{"compound": "orthorhombic (NH4)2VF5", "space_group": "Pnma", "method": "DFT-HSE06", "theoretical energy band gap [eV]": 3.79}
{"compound": "orthorhombic BaWCu2", "space_group": "Pmma", "method": "DFT-r2SCAN", "net magnetic moment μ [μB/atom]": 0.00}